Simulation summary

When WZ GaAs (at 600 K) is calculated with DFT (r2SCAN), the heat-carrier mean free path (median) is 63 nm, the median group velocity of heat-carrying phonons is 2.6 km s⁻¹ and the median τph (heat carriers) is 21 ps.
We ran DFT (r2SCAN) on rock-salt HfN (space group Fm-3m) (at 600 K) and found that its heat-carrier mean free path (median) is 140 nm, its median group velocity of heat-carrying phonons is 2.8 km s⁻¹ and its median τph (heat carriers) is 44 ps.
When Y4Te2SeS4 (space group C2/m) (at 600 K) is calculated with r²SCAN+rVV10, the heat-carrier mean free path (median) is 11 nm, the median group velocity of heat-carrying phonons is 2.3 km s⁻¹ and the median τph (heat carriers) is 4.7 ps.
When Mn2(SO4)(OH)2 (space group C2/c) (at 300 K) is calculated with r²SCAN+U, the heat-carrier mean free path (median) is 16 nm, the median group velocity of heat-carrying phonons is 2.8 km s⁻¹ and the median τph (heat carriers) is 4.6 ps.
We ran r²SCAN+U on Ca6MnO8 (space group Fm-3m) (at 600 K) and found that its heat-carrier mean free path (median) is 19 nm, its median group velocity of heat-carrying phonons is 4.3 km s⁻¹ and its median τph (heat carriers) is 4.7 ps.
We ran DFT (r2SCAN) on BaTe3O7 (space group P21/c) (at 300 K) and found that its heat-carrier mean free path (median) is 11 nm, its median group velocity of heat-carrying phonons is 1.6 km s⁻¹ and its median τph (heat carriers) is 5.7 ps.
When Ba9Ge4O (space group I4/m) (at 300 K) is calculated with DFT (r2SCAN), the heat-carrier mean free path (median) is 19 nm, the median group velocity of heat-carrying phonons is 1.5 km s⁻¹ and the median τph (heat carriers) is 9.8 ps.
When ZnS (space group P3m1) (at 600 K) is calculated with DFT (r2SCAN), the heat-carrier mean free path (median) is 110 nm, the median group velocity of heat-carrying phonons is 2.5 km s⁻¹ and the median τph (heat carriers) is 39 ps.
We ran DFT (r2SCAN) on K2PdF4 (space group C2/m) (at 300 K) and found that its heat-carrier mean free path (median) is 9.1 nm, its median group velocity of heat-carrying phonons is 2.0 km s⁻¹ and its median τph (heat carriers) is 3.9 ps.
When Fe3Al2Si3 (space group P-1) (at 300 K) is calculated with DFT (r2SCAN), the heat-carrier mean free path (median) is 50 nm, the median group velocity of heat-carrying phonons is 4.6 km s⁻¹ and the median τph (heat carriers) is 10 ps.
We ran DFT (r2SCAN) on SrZr(PO4)2 (space group P-1) (at 600 K) and found that its heat-carrier mean free path (median) is 3.9 nm, its median group velocity of heat-carrying phonons is 3.0 km s⁻¹ and its median τph (heat carriers) is 1.5 ps.
We ran DFT (r2SCAN) on Ca5Ge2P6 (space group Pbam) (at 300 K) and found that its heat-carrier mean free path (median) is 20 nm, its median group velocity of heat-carrying phonons is 2.9 km s⁻¹ and its median τph (heat carriers) is 6.8 ps.
We ran DFT (r2SCAN) on Cu2ZnSiTeS3 (space group Cm) (at 600 K) and found that its heat-carrier mean free path (median) is 61 nm, its median group velocity of heat-carrying phonons is 2.7 km s⁻¹ and its median τph (heat carriers) is 22 ps.
When Cu2ZnSiSeS3 (space group Cm) (at 600 K) is calculated with DFT (r2SCAN), the heat-carrier mean free path (median) is 69 nm, the median group velocity of heat-carrying phonons is 2.8 km s⁻¹ and the median τph (heat carriers) is 25 ps.
We ran DFT (r2SCAN) on ZnAl2Se3S (space group P1) (at 600 K) and found that its heat-carrier mean free path (median) is 68 nm, its median group velocity of heat-carrying phonons is 2.6 km s⁻¹ and its median τph (heat carriers) is 24 ps.
We ran DFT (r2SCAN) on CaGa2As2 (space group R-3m) (at 300 K) and found that its heat-carrier mean free path (median) is 31 nm, its median group velocity of heat-carrying phonons is 2.3 km s⁻¹ and its median τph (heat carriers) is 12 ps.
When BaC2O2N2 (space group R-3c) (at 300 K) is calculated with DFT (r2SCAN), the heat-carrier mean free path (median) is 19 nm, the median group velocity of heat-carrying phonons is 2.2 km s⁻¹ and the median τph (heat carriers) is 6.4 ps.
We ran r²SCAN+rVV10 on Ba3Al2As4 (space group Pnma) (at 300 K) and found that its heat-carrier mean free path (median) is 38 nm, its median group velocity of heat-carrying phonons is 2.1 km s⁻¹ and its median τph (heat carriers) is 15 ps.
We ran DFT (r2SCAN) on post-perovskite MgGeO3 (at 300 K) and found that its heat-carrier mean free path (median) is 5.2 nm, its median group velocity of heat-carrying phonons is 4.3 km s⁻¹ and its median τph (heat carriers) is 1.1 ps.
We ran DFT (r2SCAN) on YAgTe2O8 (space group I-4) (at 300 K) and found that its heat-carrier mean free path (median) is 13 nm, its median group velocity of heat-carrying phonons is 2.3 km s⁻¹ and its median τph (heat carriers) is 5.3 ps.
We ran DFT (r2SCAN) on BaBiAsO6 (space group P312) (at 300 K) and found that its heat-carrier mean free path (median) is 24 nm, its median group velocity of heat-carrying phonons is 2.3 km s⁻¹ and its median τph (heat carriers) is 11 ps.
When Ti2C (space group Fd-3m) (at 300 K) is calculated with DFT (r2SCAN), the heat-carrier mean free path (median) is 160 nm, the median group velocity of heat-carrying phonons is 4.5 km s⁻¹ and the median τph (heat carriers) is 35 ps.
We ran DFT (r2SCAN) on SrSiO3 (space group Pna21) (at 300 K) and found that its heat-carrier mean free path (median) is 36 nm, its median group velocity of heat-carrying phonons is 2.9 km s⁻¹ and its median τph (heat carriers) is 11 ps.
When beta-CrPO4 (at 300 K) is calculated with r²SCAN+U, the heat-carrier mean free path (median) is 75 nm, the median group velocity of heat-carrying phonons is 4.4 km s⁻¹ and the median τph (heat carriers) is 16 ps.